Computed values

r2SCAN+rVV10 predicts that rhombohedral bismuth triselenide (R-3m) (at 300 kelvin) has a cubic-to-harmonic force ratio in percent at classical thermal displacements of 20, a four-phonon percentage of the total scattering rate of heat-carrying phonons of 6 and a coherence contribution to lattice thermal conductivity in percent of 7.
r2SCAN predicts that Cu2MgSiS4 (I-42m) (at 300 K) has a cubic-to-harmonic force ratio in percent at classical thermal displacements of 20, a four-phonon percentage of the total scattering rate of heat-carrying phonons of 14 and a coherence contribution to lattice thermal conductivity in percent of 3.
r2SCAN gives Ba2SrSi6O12N2 (P-3) (at 600 K) a cubic-to-harmonic force ratio in percent at classical thermal displacements of 19, a four-phonon percentage of the total scattering rate of heat-carrying phonons of 14 and a coherence contribution to lattice thermal conductivity in percent of 33.
r2SCAN predicts that half-Heusler GdPtSb (at 600 kelvin) has a cubic-to-harmonic force ratio in percent at classical thermal displacements of 23, a four-phonon percentage of the total scattering rate of heat-carrying phonons of 16 and a coherence contribution to lattice thermal conductivity in percent of 5.
r2SCAN predicts that CuMnSnS4 (Imma) (at 300 K) has a cubic-to-harmonic force ratio in percent at classical thermal displacements of 20, a four-phonon percentage of the total scattering rate of heat-carrying phonons of 7 and a coherence contribution to lattice thermal conductivity in percent of 5.
r2SCAN gives β-niobium(V) oxynitride (at 300 kelvin) a cubic-to-harmonic force ratio in percent at classical thermal displacements of 11, a four-phonon percentage of the total scattering rate of heat-carrying phonons of 2 and a coherence contribution to lattice thermal conductivity in percent of 2.
r2SCAN+rVV10 gives Al2Se3 (dialuminum triselenide) (Imm2) (at 300 kelvin) a cubic-to-harmonic force ratio in percent at classical thermal displacements of 17, a four-phonon percentage of the total scattering rate of heat-carrying phonons of 13 and a coherence contribution to lattice thermal conductivity in percent of 1.
r2SCAN predicts that NaLuS2 (R-3m) (at 600 K) has a cubic-to-harmonic force ratio in percent at classical thermal displacements of 27, a four-phonon percentage of the total scattering rate of heat-carrying phonons of 16 and a coherence contribution to lattice thermal conductivity in percent of 6.
r2SCAN predicts that LiLa(CO3)2 (C2/c) (at 300 K) has a cubic-to-harmonic force ratio in percent at classical thermal displacements of 13.
r2SCAN+rVV10 gives Pd2GeO6 (C2/m) (at 300 kelvin) a cubic-to-harmonic force ratio in percent at classical thermal displacements of 12, a four-phonon percentage of the total scattering rate of heat-carrying phonons of 3 and a coherence contribution to lattice thermal conductivity in percent of 0.00.
r2SCAN gives Ba3Sc2TeO9 (P6_3mc) (at 300 kelvin) a cubic-to-harmonic force ratio in percent at classical thermal displacements of 15, a four-phonon percentage of the total scattering rate of heat-carrying phonons of 18 and a coherence contribution to lattice thermal conductivity in percent of 24.
r2SCAN gives YRhF6 (yttrium rhodium fluoride) (R-3) (at 300 kelvin) a cubic-to-harmonic force ratio in percent at classical thermal displacements of 18, a four-phonon percentage of the total scattering rate of heat-carrying phonons of 17 and a coherence contribution to lattice thermal conductivity in percent of 10.